Computed values

## KNi2CoO6 (space group C2/c)
r2SCAN+U results
net moment: 0.00 μB/formula unit

## MgCo2V2O8 (space group #12)
r2SCAN+U results
total magnetic moment per formula unit: 0.00 μB

## Cs2TeS2 (space group #36)
r2SCAN+rVV10 results
magnetic moment: 0.00 μB/formula unit

## Rb2O3(ClO4) (space group #31)
DFT-r2SCAN results
remark: the magnetic order is undecided
total spin moment: 1.0 μB per formula unit

## Li17Mg5Pd7Ge7Te4 (space group #160)
r2SCAN+rVV10 results
magnetic moment: 0.00 μB/formula unit

## La2O2Te (space group #164)
DFT-HSE06 results
net moment per formula unit: 0.00 μB

## MgCo7Si16 (space group Fm-3m)
DFT-r2SCAN results
magnetic moment per formula unit: 0.00 μB

## PdNO2F6 (space group #65)
MN15-L results
remark: another spin order may be lower
magnetic moment per formula unit: 1.0 μB

## Pd2PtH2 (space group #9)
DFT-r2SCAN results
net magnetic moment: 0.00 μB per formula unit

## Hf2ZrW2C5 (space group #166)
DFT-r2SCAN results
total magnetic moment: 0.00 μB per formula unit

## LiZn2AlO4 (space group #31)
r2SCAN+rVV10 results
total spin moment: 0.00 μB/formula unit

## Na3Cu3Zn2NiO6 (space group P31m)
DFT-PBEsol results
remark: another spin order may be lower
net magnetic moment: 1.92 μB per formula unit

## RuCo (space group #10)
DFT-PBE results
remark: doubtful; another spin order may be lower
total magnetic moment: 0.83 μB per formula unit

## CoIn3Ni4 (space group #123)
DFT-PBEsol results
remark: another spin order may be lower
magnetic moment: 2.06 μB per formula unit

## V2MoSi (space group #131)
DFT-r2SCAN results
net magnetic moment: 0.00 μB per formula unit

## kermesite (Sb2OS2) (space group #2)
r2SCAN+rVV10 results
magnetic moment per formula unit: 0.00 μB